First-principles data

Compound & Space group & Functional & Result \\
\hline
Li2MgFe2Ti5N10 & Cm & DFT-r2SCAN & unit-cell volume (Z = 2) 377.6 Å³; volume per atom 9.440 Å³ \\
monoclinic Zn2Sn2PAs3 & C2 & r²SCANh & cell volume V (16 atoms) 391.5 Å³ \\